DFT results

r2SCAN meta-GGA predicts that AgAu2Ge (space group P4/mmm) has an interband ε2 (3 eV) of 13 and an interband ε2 (5 eV) of 5.9. r²SCAN+rVV10 predicts that Nb3SBr7 (space group P3m1) (at T = 600 K) has a frequency below which heat is carried (50%) of 35 cm-1 and a frequency below which heat is carried (90%) of 83 cm-1. r2SCAN meta-GGA predicts that Ag4Sc4La5 (space group I4/m) has a resistivity times mean free path along worst axis of 38.4 ×10⁻¹⁶ Ω m² and a spin polarisation of current of 2 %. GW (G0W0@r²SCAN) predicts that yttrium oxide carbodiimide (space group P-3m1) has a calculated band gap of 5.92 eV. r²SCAN+SOC predicts that n-type carriers in AlAgSiO4 (space group I-4) has a Seebeck coefficient at 600 K (doping 1e+18 per cm³) of -486 μV/K, a Seebeck coefficient at 600 K (doping 1e+19 per cm³) of -290 μV/K and a Seebeck coefficient at 600 K (doping 1e+20 per cm³) of -118 μV/K. r²SCAN+rVV10 with HSE06 band edges gives a film of BaSiF6(10-10) on NaF(100) a valence offset (film less substrate) of -1.40 eV and a conduction offset (film less substrate) of 0.0755 eV. HSE06 hybrid DFT predicts that Li2SrGeO4 (space group P3121) has a calculated least direct gap of 5.79 eV and a calculated band gap with spin-orbit coupling of 5.79 eV. r2SCAN meta-GGA predicts that Mo3MgS4(010) surface (space group P-1) (outermost layer S, subsurface S and Mg) has a surface energy of 0.37 J/m². r2SCAN meta-GGA predicts that Pd2Ni2ZrHf2P4 (space group Pm) has a states at Fermi level with spin-orbit coupling of 0.17 per eV per atom. r2SCAN meta-GGA gives Sr5Ca2Sn3N2 (space group Cmmm) a colour CIELAB (L*) of 68, a colour CIELAB (a*) of -1, a colour CIELAB (b*) of 1 and a colour CIELAB (C*) of 2. r2SCAN meta-GGA gives Cu3MgCa2 (space group R-3m) a mean Bader charge (Ca) of 1.27 e, a mean Bader charge (Mg) of 1.18 e and a mean Bader charge (Cu) of -1.24 e. N12 predicts that InAg2F5 (space group Cmcm) (remark: doubtful: it includes the strain energy of another functional's geometry) has a formation energy of -1.81 eV per atom.